Simulation summary

- (111)-oriented Ca3MnN3 surface in Cmcm, orthorhombic, Ca termination above Ca and N: DFT (r2SCAN) energy separation of unfilled surface states below the conduction-band bottom 0.10 eV, half the trace of the surface stress tensor (tensile positive) 0.2 N/m
- (111)-oriented Ba2MnTeO6 surface in Fm-3m, cubic, a half-occupied layer of Mn termination above BaO3: r2SCAN+U energy separation of unfilled surface states below the conduction-band bottom 0.37 eV, half the trace of the surface stress tensor (tensile positive) -0.2 N/m